Simulation summary

Task: estimate the r2SCAN result for Li$_3$Ce$_2$PaSe$_6$ (lithium cerium protactinium selenide) (C2/m).
Answer: states at the Fermi level per eV per atom of its element (Ce 5d) 0.62, states at the Fermi level per eV per atom of its element (Ce 4f) 0.59, states at the Fermi level per eV per atom of its element (Pa 6d) 0.54, states at the Fermi level per eV per atom of its element (Pa 5f) 1.95 and states at the Fermi level per eV per atom of its element (Se 4p) 0.044

Task: estimate the r2SCAN result for the (100) surface of SrPd2Sb2 (P4/nmm) (ending in SrPd2Sb2 over SrPd2Sb2).
Answer: work function 4.06 eV

Q: What does r2SCAN give for Sr2RhHfO6 (Fm-3m)?
A: The site moments (Rh) is 0.50 μB and the site moments (O) is 0.07 μB.

Q: What does r2SCAN+rVV10 give for KTbS$_2$(0001) [R-3m] grown on gallium arsenide (111)A [F-43m], fit 3?
A: The work of separation is 0.335 J/m², the shortest distance across is 3.30 Å and the interface dipole is -1.71 eV.